DFT results

Crystal  Space group  Method  Distance to the next valence band of its spin [eV]  Distance to the valence top of the other spin [eV]
NaCaCeBr6  P-31c  r²SCAN+U  0.00  1.23